DFT results

When La4CoInSb (space group Cmcm) is calculated with DFT-r2SCAN, the energy above the convex hull is 57 meV atom⁻¹, the E_coh is 4.25 eV per atom, the D(E_F) is 0.65 per eV per atom, the band value of the electronic specific heat coefficient is 10.64 mJ/(mol K²), the D_calc is 6.38 g/cc and the DFT+SOC formation energy is -0.629 eV per atom.

When Sn4V (space group I-42m, No. 121) is calculated with PBEsol+DMFT, the electronic specific heat coefficient C_el/T is 15.605 mJ/(mol K²).

We ran DFT-r2SCAN on CSi5 (space group P2/m, No. 10) and found that its lowest zone-centre optic mode frequency (negative when imaginary) is 120.6 cm-1, its α_V/3 (300 K) is 2.634 10⁻⁶/K, its mode-averaged Grüneisen parameter at T = 300 K is 0.470, its C_p at 300 K is 111.24 J/(mol K) and its entropy at 298.15 K is 99.90 J/(mol K).

We ran DFT-r2SCAN on ZnRh2La3 (space group P4/mmm, No. 123) and found that its energy above the convex hull is 102 meV atom⁻¹, its E_coh is 4.59 eV per atom, its D(E_F) is 0.59 per eV per atom, its band value of the electronic specific heat coefficient is 8.40 mJ/(mol K²) and its D_calc is 7.90 g/cc.

When CuPdNi3 (space group Cmcm, No. 63) is calculated with PBEsol+DMFT, the electronic specific heat coefficient C_el/T is 80.85 mJ/(mol K²).

When Pd3Rh3ScY5 (space group Imm2, No. 44) is calculated with PBEsol+DMFT, the electronic specific heat coefficient C_el/T is 16.54 mJ/(mol K²).

We ran DFT-r2SCAN on NaAsS2 (space group P21/c) and found that its C_v(50 K) is 29.2 J/(mol K), its C_v(100 K) is 59.2 J/(mol K), its C_v(200 K) is 84.0 J/(mol K), its C_v(298 K) is 92.0 J/(mol K), its C_v(600 K) is 97.6 J/(mol K) and its C_v(1000 K) is 99.2 J/(mol K).

When Co3FeMo2 (space group P6_3/mmc, No. 194) is calculated with DFT-r2SCAN, the energy above the convex hull is 147 meV atom⁻¹, the E_coh is 4.94 eV per atom, the D(E_F) is 1.03 per eV per atom, the band value of the electronic specific heat coefficient is 14.58 mJ/(mol K²) and the D_calc is 9.45 g/cc.

When Nb4Co2NiSe12 (space group C2/m, No. 12) is calculated with r²SCAN+rVV10, the energy above the convex hull is 3 meV atom⁻¹, the E_coh is 4.70 eV per atom, the D(E_F) is 0.16 per eV per atom, the band value of the electronic specific heat coefficient is 7.2 mJ/(mol K²) and the D_calc is 6.22 g/cc.

We ran DFT-r2SCAN on Ga8IrZr2 (space group P4/mmm, No. 123) and found that its energy above the convex hull is 17 meV atom⁻¹, its E_coh is 4.25 eV per atom, its D(E_F) is 0.35 per eV per atom, its band value of the electronic specific heat coefficient is 8.9 mJ/(mol K²), its D_calc is 8.24 g/cc and its DFT+SOC formation energy is -0.500 eV per atom.

When Bi2AgCa (space group P4/nmm, No. 129) is calculated with r²SCAN+rVV10, the energy above the convex hull is 43 meV atom⁻¹, the E_coh is 3.06 eV per atom, the D(E_F) is 0.44 per eV per atom, the band value of the electronic specific heat coefficient is 4.16 mJ/(mol K²), the D_calc is 8.80 g/cc and the DFT+SOC formation energy is -0.456 eV per atom.

When MnRu2Ge (space group Fm-3m, No. 225) is calculated with DFT-r2SCAN, the vibrational entropy at 50 K is 5.6 J/(mol K), the vibrational entropy at 100 K is 30.0 J/(mol K), the vibrational entropy at 200 K is 79.6 J/(mol K), the vibrational entropy at 298 K is 115.2 J/(mol K), the vibrational entropy at 600 K is 182.0 J/(mol K) and the vibrational entropy at 1000 K is 232.4 J/(mol K).

We ran DFT-r2SCAN on Sn2AgCa3 (space group Pnma, No. 62) and found that its energy above the convex hull is 38 meV atom⁻¹, its E_coh is 3.23 eV per atom, its D(E_F) is 0.41 per eV per atom, its band value of the electronic specific heat coefficient is 5.82 mJ/(mol K²), its D_calc is 4.52 g/cc and its DFT+SOC formation energy is -0.629 eV per atom.

We ran DFT-r2SCAN on Fe6Zn2C (space group P4/mmm) and found that its energy above the convex hull is 87 meV atom⁻¹, its E_coh is 4.21 eV per atom, its D(E_F) is 0.59 per eV per atom, its band value of the electronic specific heat coefficient is 12.51 mJ/(mol K²) and its D_calc is 7.69 g/cc.

When V2ZrN (space group P4/nmm, No. 129) is calculated with PBEsol+DMFT, the electronic specific heat coefficient C_el/T is 10.856 mJ/(mol K²).

We ran PBEsol+DMFT on Co6TaZrSc4 (space group I4/mmm, No. 139) and found that its electronic specific heat coefficient C_el/T is 50.17 mJ/(mol K²).

We ran PBEsol+DMFT on GaMnSi (space group I4/mmm, No. 139) (under biaxial strain of +2% in the (001) plane) and found that its electronic specific heat coefficient C_el/T is 5.106 mJ/(mol K²).

When TiNiLa2S5 (space group Cmc2_1, No. 36) is calculated with DFT-r2SCAN, the energy above the convex hull is 18 meV atom⁻¹, the E_coh is 5.46 eV per atom, the D(E_F) is 0.04 per eV per atom, the band value of the electronic specific heat coefficient is 0.72 mJ/(mol K²) and the D_calc is 4.97 g/cc.

We ran r²SCAN, harmonic on Mg2AsN3 (space group Cmc2_1, No. 36) and found that its r2SCAN first phonon gap ω_top/ω_bottom (no gap = 1) is 1.07, its r2SCAN zero-point vibrational energy is 82.0 meV atom⁻¹ and its vibrational entropy S_vib at 298 K (r2SCAN) is 85.8 J/(mol K).

We ran r²SCAN+rVV10 on GeAsP (space group C2) and found that its vibrational entropy at 50 K is 10.2 J/(mol K), its vibrational entropy at 100 K is 29.1 J/(mol K), its vibrational entropy at 200 K is 63.6 J/(mol K), its vibrational entropy at 298 K is 89.1 J/(mol K), its vibrational entropy at 600 K is 138.3 J/(mol K) and its vibrational entropy at 1000 K is 175.8 J/(mol K).

When Be4Pb2O7 (space group P6_3mc, No. 186) is calculated with r²SCAN, harmonic, the r2SCAN first phonon gap ω_top/ω_bottom (no gap = 1) is 1.05, the r2SCAN zero-point vibrational energy is 86.2 meV atom⁻¹ and the vibrational entropy S_vib at 298 K (r2SCAN) is 207 J/(mol K).

We ran DFT-r2SCAN on YHfFe10 (space group Pmmm) and found that its energy above the convex hull is 73 meV atom⁻¹, its E_coh is 4.76 eV per atom, its D(E_F) is 0.53 per eV per atom, its band value of the electronic specific heat coefficient is 14.9 mJ/(mol K²), its D_calc is 8.00 g/cc and its DFT+SOC formation energy is 0.000 eV per atom.

When non-crystalline Hf–Si–La–Ti–O (17.7 at.% Hf, 9.6 at.% Si, 4.8 at.% La, 2 at.% Ti and 65.9 at.% O) is calculated with r²SCAN+rVV10 (remark: a learned potential made the glass), the vibrational contribution to the entropy at 300 K is 2.27 k_B per atom and the energy of zero-point motion is 76.6 meV atom⁻¹.

We ran DFT-r2SCAN on BaSr2In2 (space group P4/mbm) and found that its energy above the convex hull is 57 meV atom⁻¹, its E_coh is 2.52 eV per atom, its D(E_F) is 0.58 per eV per atom, its band value of the electronic specific heat coefficient is 6.85 mJ/(mol K²) and its D_calc is 4.83 g/cc.

When Pt2GaGe (space group P21/m) is calculated with DFT-r2SCAN, the energy above the convex hull is 0.0 meV atom⁻¹, the E_coh is 5.13 eV per atom, the D(E_F) is 0.19 per eV per atom, the band value of the electronic specific heat coefficient is 1.76 mJ/(mol K²), the D_calc is 13.65 g/cc and the DFT+SOC formation energy is -0.583 eV per atom.

When IrZrSi2 (space group Cmcm, No. 63) is calculated with DFT-r2SCAN, the energy above the convex hull is 72 meV atom⁻¹, the E_coh is 6.39 eV per atom, the D(E_F) is 0.56 per eV per atom, the band value of the electronic specific heat coefficient is 5.24 mJ/(mol K²), the D_calc is 8.72 g/cc and the DFT+SOC formation energy is -0.844 eV per atom.

When Bi2Au2Ca3 (space group Cmmm, No. 65) is calculated with r²SCAN+rVV10, the energy above the convex hull is 31 meV atom⁻¹, the E_coh is 3.62 eV per atom, the D(E_F) is 0.30 per eV per atom, the band value of the electronic specific heat coefficient is 5.04 mJ/(mol K²), the D_calc is 8.39 g/cc and the DFT+SOC formation energy is -0.845 eV per atom.

When Sc5Y4 (space group Fmmm, No. 69) is calculated with DFT-r2SCAN, the energy above the convex hull is 101 meV atom⁻¹, the E_coh is 3.97 eV per atom, the D(E_F) is 1.28 per eV per atom, the band value of the electronic specific heat coefficient is 27.18 mJ/(mol K²) and the D_calc is 3.71 g/cc.

We ran DFT-r2SCAN on Nb2Ta8Zr (space group C2/m, No. 12) and found that its energy above the convex hull is 58 meV atom⁻¹, its E_coh is 7.42 eV per atom, its D(E_F) is 1.40 per eV per atom, its band value of the electronic specific heat coefficient is 36.2 mJ/(mol K²), its D_calc is 14.11 g/cc and its DFT+SOC formation energy is 0.049 eV per atom.

We ran PET-OMat, harmonic, on a structure that the potential relaxed and DFT didn't on Fe2HfLa (space group P2/m, No. 10) and found that its upper edge divided by lower edge of the lowest-frequency gap in the phonon spectrum computed with a machine-learning force field (1 without a gap) is 1, its vibrational zero-point energy calculated with a machine learning force field is 26.4 meV atom⁻¹ and its S_vib (298 K, MLIP) is 155.2 J/(mol K).

We ran DFT-r2SCAN on α-zinc borate phosphate (Zn3(BO3)(PO4)) and found that its C_v(50 K) is 34 J/(mol K), its C_v(100 K) is 89 J/(mol K), its C_v(200 K) is 160 J/(mol K), its C_v(298 K) is 202 J/(mol K), its C_v(600 K) is 260 J/(mol K) and its C_v(1000 K) is 283 J/(mol K).

We ran DFT-r2SCAN on Rh2NbSn (space group I4/mmm) and found that its energy above the convex hull is 65 meV atom⁻¹, its E_coh is 5.64 eV per atom, its D(E_F) is 0.56 per eV per atom, its band value of the electronic specific heat coefficient is 5.32 mJ/(mol K²), its D_calc is 10.75 g/cc and its DFT+SOC formation energy is -0.496 eV per atom.